Simulation summary

Q: What does hybrid DFT (HSE06) give for Yb on Sc's site in amorphous Sc2O3 (remark: this method missed its lab check; a learned potential made the glass; often inside a band)?
A: The site-to-site standard deviation of the vertical transition level (0 → -1) relative to the valence band maximum is 0.17 eV.

Q: What does hybrid DFT (HSE06) give for the point defect C_i in glassy O-Si (33.3 at.% Si, balance O) (remark: this method missed its lab check; a learned potential made the glass; HSE06 spreads holes too much in silica; often inside a band)?
A: The site-to-site standard deviation of the vertical transition level (+1 → +2) relative to the valence band maximum is 1.17 eV and the site-to-site standard deviation of the vertical transition level (-1 → -2) relative to the valence band maximum is 0.11 eV.

Q: What does hybrid DFT (HSE06) give for As on Hf's site in amorphous HfAl2O5 (remark: this method missed its lab check; a learned potential made the glass)?
A: The site-to-site standard deviation of the vertical transition level (+1 → 0) relative to the valence band maximum is 0.44 eV, the site-to-site standard deviation of the vertical transition level (0 → +1) relative to the valence band maximum is 0.35 eV, the site-to-site standard deviation of the vertical transition level (0 → -1) relative to the valence band maximum is 0.29 eV and the site-to-site standard deviation of the vertical transition level (-1 → 0) relative to the valence band maximum is 0.33 eV.

Task: estimate the hybrid DFT (HSE06) result for the point defect Fe_Al in glassy Al-N (50 at.% N, balance Al) (remark: this method missed its lab check in oxides; a learned potential made the glass; only 2 of 6 sites gave a value).
Answer: site-to-site standard deviation of the vertical transition level (-1 → -2) relative to the valence band maximum 0.12 eV